First-principles data

compound, symmetry, functional, result
Au1 Cu2 Ga1 Mg4, "C2/m, no. 12", HISS, conventional cell volume (Z = 2) 270.1 Å³
Al1 Os2 Ta1, "Fm3̄m, no. 225", r²SCAN, unit-cell volume 237.0 Å³; number of formula units Z 4; volume per atom 14.81 Å³
Ge1 O6 Sb1 Sc1, "P4₂nm, no. 102", r²SCAN, unit cell volume (Z = 2) 196.4 Å³
F2 I1 Nb1 O4, "P1, no. 1", optB88-vdW, unit cell volume 112.2 Å³; number of formula units Z 1; volume per atom 14.02 Å³